Sc3Ni2Ga9 (space group Immm, No. 71) by r2SCAN meta-GGA → number of electrons in occupied 3d states per Sc atom 1.9, E_F-referenced center of mass of the occupied Sc 3d partial DOS -2.03 eV, number of electrons in occupied 3d states per Ni atom 8.9, E_F-referenced center of mass of the occupied Ni 3d partial DOS -2.14 eV, number of electrons in occupied 4s states per Ga atom 1.0, E_F-referenced center of mass of the occupied Ga 4s partial DOS -7.35 eV
Ni3Si (trinickel silicide) (space group I4/mmm, No. 139), fixed Ni3Ge cell by BLYP → calculated energy gap 0.00 eV [experiment: unstrained Ni3Si (Pm-3m): band gap 0 eV (metallic, no gap)]
ScTe2 (space group Cmcm, No. 63) by r²SCAN+rVV10 → free-carrier plasma energy without interband screening 3.02 eV, lowest unscreened intraband plasma energy over electric-field directions 0.69 eV, energy of the lowest plasmon mode 6.47 eV, interband transition threshold 0.97 eV, α_s (opaque sample) 60 %, daylight transmittance of a 10 nm film 36 %
Rh5IrAs3 (space group Amm2, No. 38) by r2SCAN meta-GGA → compression modulus 194 GPa